First-principles data

Ni2InSbO6 (R3) by HSE => high-frequency relative permittivity 4.26, refractive index 2.06, refractive index anisotropy (Δn) 0.023, reflectance R (hν < Eg) 0.121, high-frequency polarizability α∞ 13.8 Å³ per formula unit
Na2ZnSn2S6 (Fdd2) by HSE => high-frequency relative permittivity 4.39, refractive index 2.10, refractive index anisotropy (Δn) 0.112, reflectance R (hν < Eg) 0.125, high-frequency polarizability α∞ 35.0 Å³ per formula unit
SrIrF6 (Fm-3m) by r2SCAN and HSE06 (remark: has imaginary modes) => high-frequency relative permittivity 1.98, vibrational part of the static dielectric constant 1.90, refractive index 1.41, refractive index anisotropy (Δn) 0.000, reflectance R (hν < Eg) 0.029, high-frequency polarizability α∞ 9.63 Å³ per formula unit
BaSrTe2 (R-3m) by HSE => high-frequency relative permittivity 5.30, refractive index 2.30, refractive index anisotropy (Δn) 0.004, reflectance R (hν < Eg) 0.155, high-frequency polarizability α∞ 22.5 Å³ per formula unit